First-principles data

At the PBE level, ScLuTa2O8 (P2) shows a unit cell volume of 147.7 Å³ and a number of formula units Z of 1. According to r²SCAN, NaLi$_{2}$VS$_{2}$Se$_{2}$ (Cmm2) has a unit cell volume (Z = 2) of 505.8 Å³ and a volume per atom of 31.61 Å³. At the HSE06 level, Mo$_{3}$Cr (Immm) shows a unit cell volume (8 atoms) of 115.6 Å³. At the HSE06 level, BaYCuTe$_{3}$ (Cmcm) shows a unit cell volume of 755.5 Å³ and a number of atoms in the cell of 24. According to r²SCAN+U, cubic rubidium nickel trifluoride (Pm$\bar{3}$m) has a unit cell volume (5 atoms) of 67.85 Å³. According to r²SCAN, SrN2 (I4/mmm) has a unit cell volume of 91.28 Å³ and a number of formula units Z of 2. At the HSE06 level, AlGaB$_{2}$Sb$_{3}$As (Pm) shows a unit cell volume of 174.3 Å³ and a number of atoms in the cell of 8. At the rev-vdW-DF2 level, Ag2ZnSiTe4 (I-42m) shows a unit cell volume of 494.8 Å³, a number of atoms in the cell of 16 and a volume per atom of 30.92 Å³. At the r²SCAN+rVV10 level, SrCaSe$_{2}$ (R$\bar{3}$m) shows a unit cell volume (hexagonal axes) of 336.5 Å³, a number of formula units Z of 3 and a volume per atom of 28.04 Å³. At the r²SCAN level, HfTaMnFe (P4mm) shows a unit cell volume (4 atoms) of 59.00 Å³. At the r²SCAN level, beta′-CuZn shows a unit cell volume of 24.86 Å³ and a number of atoms in the cell of 2. At the PBE level, Ge$_{2}$SiN$_{4}$ (P2$_{1}$/m) shows a unit cell volume (14 atoms) of 167.5 Å³. According to r²SCAN, LiCaPtSn (F$\bar{4}$3m) has a unit cell volume of 307.4 Å³, a number of formula units Z of 4 and a volume per atom of 19.21 Å³. At the HISS level, Cu$_{2}$HgGeSe$_{3}$Te (Cm) shows a unit cell volume (Z = 2) of 390.1 Å³. According to EAM (force field), Ta$_{4}$W$_{2}$Mo$_{3}$ (P$\bar{3}$m1) has a unit cell volume (9 atoms) of 149.9 Å³ and a volume per atom of 16.65 Å³. According to r²SCAN, Ti$_{3}$Nb$_{3}$Ge$_{2}$ (R32) has a unit cell volume (hexagonal axes, Z = 3) of 396.2 Å³ and a volume per atom of 16.51 Å³. At the GFN1-xTB (tight binding) level, In$_{3}$Ga$_{4}$BN$_{8}$ (P3m1) shows a unit cell volume of 215.0 Å³ and a number of atoms in the cell of 16. According to PET-OMat-S (machine-learned potential), Nb$_{3}$Mo$_{3}$RuRh (Pmm2) has a unit cell volume (Z = 1) of 130.6 Å³. According to r²SCAN, V$_{2}$CuSn (C2/m) has a unit cell volume (Z = 16) of 985.0 Å³ and a volume per atom of 15.39 Å³. At the PBEsol level, PdAl (R$\bar{3}$m) shows a unit cell volume (hexagonal axes) of 84.56 Å³, a number of formula units Z of 3 and a volume per atom of 14.09 Å³. According to r²SCAN, ordered AuGa$_{1.5}$Al$_{0.5}$ (Pn$\bar{3}$m) has a unit cell volume (12 atoms) of 221.6 Å³. At the HISS+SOC level, Pt (platinum) (R$\bar{3}$m) shows a unit cell volume (hexagonal axes, 9 atoms) of 135.7 Å³. At the PET-OMat-S (machine-learned potential) level, CoRhAsBi (P3m1) shows a unit cell volume of 71.04 Å³ and a number of formula units Z of 1. According to PBE, Ta$_{4}$AlTe$_{8}$ (F$\bar{4}$3m) has a unit cell volume of 1411 Å³, a number of atoms in the cell of 52 and a volume per atom of 27.14 Å³.